First-principles data

Gd3Ga5O12 (Ia-3d) by BEEF-vdW → longitudinal velocity of sound 6.04 km/s, transverse sound velocity 3.36 km/s, Debye temperature 481 K; vs lab value: longitudinal speed of sound 6.4 km/s (garnet, single crystal, 293 K, Hill average of single-crystal constants, adiabatic, ultrasonic pulse), transverse speed of sound 3.528 km/s (garnet, single crystal, 293 K, Hill average of single-crystal constants, adiabatic, ultrasonic pulse), Debye temperature 515 K (garnet, from elastic constants)